Calculated properties

Calculations on TaB in Pmma with a learned potential, harmonic, on a structure that the potential relaxed and DFT didn't yield a MLIP-predicted lowest ω_opt(Γ) (< 0 if imaginary) of 120 cm-1, a highest Γ-point phonon frequency without LO-TO splitting (machine-learning potential) of 981 cm-1, a lowest cell-doubling zone-boundary phonon frequency (MLIP, imaginary modes shown as negative) of -84 cm-1, an imaginary soft-mode frequency from an ML potential (most negative value, 0 if none) of -84 cm-1 and a maximum phonon frequency (machine-learning potential) of 992 cm-1.
Calculations on the (10-10) face of Ag5Na in P6/mmm with r2SCAN yield a WF of 3.17 eV.
Calculations on Al5Ag4Ca2 in Fmmm with r2SCAN yield an unscreened Drude plasma frequency ħω_p of 3.64 eV, a minimum unscreened plasma energy over polarizations of 3.14 eV, an energy of the lowest plasmon mode of 11.35 eV, a negative of the ratio of the real to the imaginary part of the permittivity at 633 nm of 0.25, a solar energy absorption of an opaque layer of 37 % and a visible light transmittance of a 10 nm film of 23 %.
Calculations on V2Ta3Si3B in P63/mcm with r2SCAN yield a bulk modulus K of 232 GPa.
With r²SCAN+rVV10, we obtain for MoBiO4 in P21/c a net magnetization of 0.00 μB/atom.
With r²SCAN+rVV10 with HSE06 band edges, we obtain for Nb(110) on WO3(001) a Schottky barrier to the conduction band of 0.17 eV.
With r²SCAN+rVV10, we obtain for WNF in P21/c a mean atomic volume of 12.4 Å^3/atom.
With r2SCAN, we obtain for OsFeSc in Imma a μ_0M_s of 0.60 T and a spin polarization at the Fermi level of -16 %.
With optB88-vdW, we obtain for rocksalt calcium selenide a shear modulus (isotropic average) of 35.2 GPa, an isotropic Young's modulus of 86.1 GPa, a Poisson's ratio (polycrystalline average) of 0.222, a C11 of 118 GPa, a C12 of 18.7 GPa and a C13 of 18.7 GPa.
With HSE06, we obtain for calcium pyroantimonate in C2/m a min. optical phonon freq. at Γ (imag. as negative) of 90.97 cm-1.
With r2SCAN, we obtain for NdSF in P4/nmm (evaluated at temperature T = 300 K) a phononic part of the thermal conductivity for heat flow along the crystallographic a axis of 5.9 W m⁻¹ K⁻¹, a lattice thermal conductivity along the b axis of 5.9 W m⁻¹ K⁻¹ and a κL along c of 5.0 W m⁻¹ K⁻¹.
Calculations on valence-band holes in Mo2GaLiO8 in P-1 with HSE06 + spin-orbit coupling (remark: The holes are so heavy that they may hop rather than move in bands, which the calculation assumes) yield a peak τ-scaled power factor σS²/τ at 300 K of 3.6 ×10¹⁰ W/(m K² s), a peak τ-scaled power factor σS²/τ at 600 K of 5.3 ×10¹⁰ W/(m K² s) and a peak τ-scaled power factor σS²/τ at 900 K of 6.4 ×10¹⁰ W/(m K² s).
With PBEsol, we obtain for Ni8AuPdV2 in P-4m2 an enthalpy of formation of -0.11 eV atom⁻¹.
With rVV10, we obtain for a sheet of Ca2MnI6 in P-31m (2 layers) a cleavage energy Ecl of 0.25 J/m2.
Experiment gives CuLa3SiSe7 (P63) a density of 5.836 g/cm³ (hexagonal, calculated from X-ray cell). Calculations on CuLa3SiSe7 in P63 with r²SCAN+rVV10 yield a modulus of rigidity of 31.3 GPa, a tensile modulus of 79.8 GPa, a Poisson's ratio (μ) of 0.28, a ρ of 5.81 g/cm3, a modulus of hydrostatic compression of 59.3 GPa and an AU of 0.03.
Calculations on Cu2TlO2 in Imma with r2SCAN yield an E above hull of 0.0 meV atom⁻¹, a cohesive energy of the solid of 3.78 eV atom⁻¹, a ρ of 8.04 g/cm3 and a ΔHf (incl. SOC) of -0.649 eV atom⁻¹.